Simulation summary

DFT-PBEsol run on Pd-Sn compound PdSn3 (Cmce) finished: unit cell volume = 714.3 Å³, number of atoms in the cell = 32, volume per atom = 22.32 Å³
DFT (r2SCAN) run on cubic Laves phase Al2Yb finished: cell volume = 477.4 Å³, number of formula units Z = 8, volume per atom = 19.89 Å³
DFT-PBE run on Ge5B2O7Te6 (C2) finished: volume of the unit cell = 1559 Å³, number of formula units Z = 2
BLYP run on CdS (P3121) finished: unit cell volume (6 atoms) = 144.7 Å³, volume per atom = 24.11 Å³
DFT (r2SCAN) run on mercury beryllium sulfide (Hg2Be5S7) (I-4m2) finished: volume of the unit cell = 482.4 Å³, number of formula units Z = 2
r2SCAN+rVV10 run on CdMnTe2 (Pmm2) (remark: not the ground state) finished: unit-cell volume (12 atoms) = 396.8 Å³
hybrid DFT (HSE06) run on CdHgZn2TeSe3 (Cm) finished: unit-cell volume (16 atoms) = 440.7 Å³, volume per atom = 27.54 Å³
PET-MAD-S 1.6 (machine-learned potential) run on MgPo (F-43m) finished: conventional cell volume = 292.9 Å³, number of atoms in the cell = 8
DFT (r2SCAN) run on Ca-Ni-Pt compound CaNiPt4 (Cmmm) finished: volume of the unit cell = 205.8 Å³, number of formula units Z = 2
PET-OMAD-S (machine-learned potential) run on Ba-Zn-Sn compound BaZnSn (P63/mmc) finished: unit cell volume (Z = 2) = 182.9 Å³, volume per atom = 30.48 Å³
r2SCAN+D3 run on 1T-PtS2 finished: unit cell volume = 55.59 Å³, number of formula units Z = 1
DFT (r2SCAN) run on W3P (I-42m) finished: unit cell volume (Z = 8) = 465.3 Å³, volume per atom = 14.54 Å³
DFT-PBEsol run on VCrTi2Ta2C6 (C2) (remark: doubtful: it relaxed to a cell whose proportions differ from the given one's by over 8%) finished: cell volume V = 236.4 Å³, number of formula units Z = 2
DFT (r2SCAN) run on tungsten zinc oxide (WZnO2) (R-3m) finished: volume of the unit cell (hexagonal axes) = 143.8 Å³, number of formula units Z = 3, volume per atom = 11.98 Å³
PET-MAD-S 1.6 (machine-learned potential) run on calcium cadmium telluride (Ca2CdTe3) (P-3m1) finished: conventional cell volume = 185.9 Å³, number of atoms in the cell = 6
DFT (r2SCAN) run on Ir4B (P21/m) finished: unit-cell volume (10 atoms) = 131.3 Å³
DFT-PBE run on lanthanum chromium oxide (LaCrO3) (R-3c) finished: unit cell volume (hexagonal axes) = 355.1 Å³, number of formula units Z = 6, volume per atom = 11.84 Å³
DFT (r2SCAN) run on Zr-Co-Al compound Zr6CoAl2 (P-62m) finished: volume of the conventional unit cell = 181.6 Å³, number of formula units Z = 1
MACE-MPA-0 (machine-learned potential) run on Y6RuO12 (R-3) finished: unit cell volume (hexagonal axes) = 787.7 Å³, number of atoms in the cell = 57
DFT (r2SCAN) run on NaCl-type LaO finished: volume of the conventional unit cell = 136.5 Å³, number of formula units Z = 4
MACE-MPA-0 (machine-learned potential) run on Sr-Hg-In compound SrHg2In2 (I4/mmm) finished: unit-cell volume (10 atoms) = 286.4 Å³
SCAN run on rock-salt TiC (Fm-3m) finished: unit-cell volume (8 atoms) = 80.95 Å³, volume per atom = 10.12 Å³
PET-OMat-S (machine-learned potential) run on W2Te (C2/m) finished: unit-cell volume = 477.4 Å³, number of formula units Z = 8
DFT-PBEsol run on Cu-Au-In compound Cu5Au3In (Imm2) finished: conventional cell volume (Z = 2) = 258.4 Å³
DFT (r2SCAN) run on La2AgAs2O (C2/m) finished: volume of the unit cell (Z = 4) = 539.2 Å³
PBE+D3(BJ) run on zirconium selenide (ZrSe2) (P-3m1) finished: cell volume V (3 atoms) = 72.64 Å³
DFT-PBEsol run on Mo-Al compound MoAl (Cmcm) finished: cell volume = 119.5 Å³, number of formula units Z = 4
DFT-PBEsol run on Ge7Si3 (R3m) finished: volume of the conventional unit cell (hexagonal axes) = 656.1 Å³, number of formula units Z = 3
DFT-PBE run on Nb-W compound NbW (Cmm2) finished: cell volume V (12 atoms) = 204.3 Å³
DFT-PBEsol run on Mo-Co-Sn compound Mo3Co4Sn2 (P-3m1) finished: unit cell volume (9 atoms) = 125.8 Å³
r2SCAN+SOC run on Zn-La-Pt compound ZnLaPt (P4/nmm) finished: conventional cell volume = 131.3 Å³, number of atoms in the cell = 6, volume per atom = 21.88 Å³
DFT (LDA) run on MoW3S3Se5 (P3m1) finished: conventional cell volume = 223.9 Å³, number of atoms in the cell = 12